First-principles data

Compound; Symmetry; Method; Result
YTa3O9; P21/m; r2SCAN+rVV10; net moment per formula unit 0.00 μB
LiVP2O7; P2_1; r2SCAN+U; magnetic moment 2.00 μB per formula unit